DFT results

1. Bi2Cu2O5 [Ibam]: r²SCAN+rVV10 cell volume V 478.4 Å³, number of formula units Z 4
2. bcc elemental iron [Im-3m, cubic]: EAM (force field) cell volume V (2 atoms) 23.55 Å³, volume per atom 11.78 Å³
3. Sc2Zr3Co2 [C2/m]: DFT-r2SCAN cell volume V 273.9 Å³, number of formula units Z 2
4. hexagonal TaW2N3 [P-6m2, hexagonal]: DFT-r2SCAN cell volume V 62.27 Å³, number of atoms in the cell 6
5. monoclinic ZrPt2NiSi4 [Pm, monoclinic]: DFT-PBE cell volume V (Z = 1) 125.9 Å³
6. monoclinic AuICl2 [C2/m, monoclinic]: rev-vdW-DF2 cell volume V (16 atoms) 478.7 Å³
7. cubic Ce3Pd3Bi4 [I-43d, cubic]: PBE+D3 cell volume V (Z = 4) 975.6 Å³
8. monoclinic Bi3SbO2Se4 [Cm, monoclinic]: DFT-r2SCAN cell volume V (20 atoms) 502.2 Å³, volume per atom 25.11 Å³
9. monoclinic Ta2ReTe3S3 [Cm, monoclinic]: r²SCAN+D3(BJ) cell volume V (Z = 2) 411.7 Å³, volume per atom 22.87 Å³
10. rhombohedral Zr2NC [R-3m, rhombohedral]: DFT-PBEsol cell volume V (hexagonal axes) 147.6 Å³, number of formula units Z 3
11. orthorhombic LaSBr (lanthanum sulfobromide) [Pnma, orthorhombic]: DFT-r2SCAN cell volume V (Z = 4) 319.9 Å³
12. antifluorite lithium sulphide: WC cell volume V (Z = 4) 182.8 Å³
13. tetragonal La2CuIn8 [P4/mmm, tetragonal]: DFT-r2SCAN cell volume V 279.8 Å³, number of atoms in the cell 11, volume per atom 25.44 Å³
14. tetragonal PbSrZr2O6 [P4mm, tetragonal]: DFT-PBE cell volume V 148.0 Å³, number of atoms in the cell 10, volume per atom 14.80 Å³
15. Ba4AlGa3O10 [Fmm2]: DFT-PBEsol cell volume V (72 atoms) 1057 Å³, volume per atom 14.68 Å³
16. cubic CaAlNi4 [F-43m, cubic]: DFT-PBEsol cell volume V (24 atoms) 316.3 Å³